Simulation summary

formula  symmetry  method  remark  result
Tb7NiI12  R-3  r2SCAN+rVV10 shifted to the HSE06 gap  -  refractive index n (λ → ∞) 3.26; optical permittivity ε_opt 10.6; real part of the complex refractive index at 589 nm 2.25; zero-frequency electronic birefringence Δn(0) 0.638; 589 nm birefringence 0.231; direct absorption onset at α = 1 μm⁻¹ 0.52 eV
PtBr2  R-3m  r2SCAN+rVV10 shifted to the HSE06 gap  -  refractive index n (λ → ∞) 2.40; optical permittivity ε_opt 5.77; real part of the complex refractive index at 589 nm 2.59; zero-frequency electronic birefringence Δn(0) 0.018; 589 nm birefringence 0.026; direct absorption onset at α = 1 μm⁻¹ 2.84 eV
orthorhombic NaBaNdGe3O9  P212121, orthorhombic  r2SCAN shifted to the HSE06 gap  -  refractive index n (λ → ∞) 1.75; optical permittivity ε_opt 3.05; real part of the complex refractive index at 589 nm 1.77; zero-frequency electronic birefringence Δn(0) 0.024; 589 nm birefringence 0.025; Abbe's number 48
tetragonal FrNa2AsS4  I-42m, tetragonal  r2SCAN+rVV10 shifted to the HSE06 gap  -  refractive index n (λ → ∞) 1.97; optical permittivity ε_opt 3.88; real part of the complex refractive index at 589 nm 2.04; zero-frequency electronic birefringence Δn(0) 0.021; 589 nm birefringence 0.022; Abbe's number 20
orthorhombic Cs2USe3  Cmcm, orthorhombic  r2SCAN+rVV10 shifted to the HSE06 gap  -  refractive index n (λ → ∞) 2.00; optical permittivity ε_opt 3.99; real part of the complex refractive index at 589 nm 2.08; zero-frequency electronic birefringence Δn(0) 0.100; 589 nm birefringence 0.133; direct absorption onset at α = 1 μm⁻¹ 2.80 eV
cubic K8SnSb4  Fd-3m, cubic  r2SCAN+rVV10 shifted to the HSE06 gap  -  refractive index n (λ → ∞) 2.63; optical permittivity ε_opt 6.91; real part of the complex refractive index at 589 nm 2.61; direct absorption onset at α = 1 μm⁻¹ 0.87 eV; computed absorption onset energy minus bandgap 0.03 eV; direct absorption onset at α = 10 μm⁻¹ 1.66 eV
monoclinic Rb2LiBO3  C2, monoclinic  r2SCAN shifted to the HSE06 gap  -  refractive index n (λ → ∞) 1.61; optical permittivity ε_opt 2.60; real part of the complex refractive index at 589 nm 1.63; zero-frequency electronic birefringence Δn(0) 0.028; 589 nm birefringence 0.030; Abbe's number 60
rhombohedral CsEu(SeO4)2  R-3, rhombohedral  r2SCAN shifted to the HSE06 gap  -  refractive index n (λ → ∞) 1.63; optical permittivity ε_opt 2.67; real part of the complex refractive index at 589 nm 1.66; zero-frequency electronic birefringence Δn(0) 0.026; 589 nm birefringence 0.033; Abbe's number 28
rhombohedral ordered TlBr0.2Cl0.8  R-3m, rhombohedral  r2SCAN+rVV10 shifted to the HSE06 gap  -  refractive index n (λ → ∞) 2.12; optical permittivity ε_opt 4.49; real part of the complex refractive index at 589 nm 2.22; zero-frequency electronic birefringence Δn(0) 0.002; 589 nm birefringence 0.003; Abbe's number 13
triclinic C10H14N2O2S  P-1, triclinic  r2SCAN+rVV10 shifted to the HSE06 gap  -  refractive index n (λ → ∞) 1.69; optical permittivity ε_opt 2.85; real part of the complex refractive index at 589 nm 1.72; zero-frequency electronic birefringence Δn(0) 0.129; 589 nm birefringence 0.146; Abbe's number 29
monoclinic SrAgF5  C2/c, monoclinic  r2SCAN shifted to the HSE06 gap  -  refractive index n (λ → ∞) 1.97; optical permittivity ε_opt 3.88; real part of the complex refractive index at 589 nm 3.08; zero-frequency electronic birefringence Δn(0) 0.725; 589 nm birefringence 2.798; direct absorption onset at α = 1 μm⁻¹ 2.02 eV
orthorhombic RbAgCu2Cl4  I222, orthorhombic  r2SCAN+rVV10 shifted to the HSE06 gap  -  refractive index n (λ → ∞) 1.82; optical permittivity ε_opt 3.30; real part of the complex refractive index at 589 nm 1.86; zero-frequency electronic birefringence Δn(0) 0.038; 589 nm birefringence 0.040; Abbe's number 28
triclinic Fe9Ti7O24  P1, triclinic  r2SCAN+U shifted to the HSE06 gap  -  refractive index n (λ → ∞) 2.36; optical permittivity ε_opt 5.58; real part of the complex refractive index at 589 nm 2.56; zero-frequency electronic birefringence Δn(0) 0.142; 589 nm birefringence 0.175; direct absorption onset at α = 1 μm⁻¹ 2.29 eV
triclinic ordered Na0.5Li0.5AsS2  P1, triclinic  r2SCAN shifted to the HSE06 gap  -  refractive index n (λ → ∞) 2.52; optical permittivity ε_opt 6.33; real part of the complex refractive index at 589 nm 2.84; zero-frequency electronic birefringence Δn(0) 0.270; 589 nm birefringence 0.477; direct absorption onset at α = 1 μm⁻¹ 2.19 eV
orthorhombic PbP6N12H4  Fmm2, orthorhombic  r2SCAN shifted to the HSE06 gap  -  refractive index n (λ → ∞) 1.99; optical permittivity ε_opt 3.97; real part of the complex refractive index at 589 nm 2.03; zero-frequency electronic birefringence Δn(0) 0.014; 589 nm birefringence 0.016; Abbe's number 37
cubic Na2Te  Fm-3m, cubic  r2SCAN+rVV10 shifted to the HSE06 gap  -  refractive index n (λ → ∞) 2.03; optical permittivity ε_opt 4.13; real part of the complex refractive index at 589 nm 2.16; Abbe's number 9.7; direct absorption onset at α = 1 μm⁻¹ 2.95 eV; computed absorption onset energy minus bandgap 0.02 eV
tetragonal ZnIn2Te4  P-42m, tetragonal  r2SCAN shifted to the HSE06 gap+SOC  -  refractive index n (λ → ∞) 2.95; optical permittivity ε_opt 8.72; real part of the complex refractive index at 589 nm 3.44; zero-frequency electronic birefringence Δn(0) 0.061; 589 nm birefringence 0.172; direct absorption onset at α = 1 μm⁻¹ 1.41 eV
cubic Tb3Cu3Sb4  I-43d, cubic  r2SCAN shifted to the HSE06 gap  4f levels left out  refractive index n (λ → ∞) 4.62; optical permittivity ε_opt 21.3; real part of the complex refractive index at 589 nm 5.06; direct absorption onset at α = 1 μm⁻¹ 0.81 eV; computed absorption onset energy minus bandgap 0.23 eV; direct absorption onset at α = 10 μm⁻¹ 1.40 eV
tetragonal Mg10PtBi4  I4/m, tetragonal  r2SCAN shifted to the HSE06 gap+SOC  -  refractive index n (λ → ∞) 4.90; optical permittivity ε_opt 24.0; real part of the complex refractive index at 589 nm 4.26; zero-frequency electronic birefringence Δn(0) 0.089; 589 nm birefringence 0.025; direct absorption onset at α = 1 μm⁻¹ 0.24 eV
rhombohedral Cs3PaPu3Se8  R-3m, rhombohedral  r2SCAN+rVV10 shifted to the HSE06 gap  -  refractive index n (λ → ∞) 2.25; optical permittivity ε_opt 5.06; real part of the complex refractive index at 589 nm 2.23; zero-frequency electronic birefringence Δn(0) 0.261; 589 nm birefringence 0.114; direct absorption onset at α = 1 μm⁻¹ 1.84 eV
ZrGeTe3Se  Cmc21  r2SCAN+rVV10 shifted to the HSE06 gap  -  refractive index n (λ → ∞) 3.53; optical permittivity ε_opt 12.4; real part of the complex refractive index at 589 nm 4.13; zero-frequency electronic birefringence Δn(0) 0.590; 589 nm birefringence 1.003; direct absorption onset at α = 1 μm⁻¹ 1.23 eV
orthorhombic MgSeO4  Cmcm, orthorhombic  r2SCAN shifted to the HSE06 gap  -  refractive index n (λ → ∞) 1.71; optical permittivity ε_opt 2.92; real part of the complex refractive index at 589 nm 1.73; zero-frequency electronic birefringence Δn(0) 0.032; 589 nm birefringence 0.033; Abbe's number 56
RbK2IrH6  Fm-3m  r2SCAN shifted to the HSE06 gap+SOC  -  refractive index n (λ → ∞) 1.79; optical permittivity ε_opt 3.21; real part of the complex refractive index at 589 nm 1.83; Abbe's number 29; direct absorption onset at α = 1 μm⁻¹ 5.17 eV; computed absorption onset energy minus bandgap 0.77 eV
monoclinic TiF4  C2/c, monoclinic  r2SCAN+rVV10 shifted to the HSE06 gap  -  refractive index n (λ → ∞) 1.61; optical permittivity ε_opt 2.58; real part of the complex refractive index at 589 nm 1.62; zero-frequency electronic birefringence Δn(0) 0.080; 589 nm birefringence 0.084; Abbe's number 48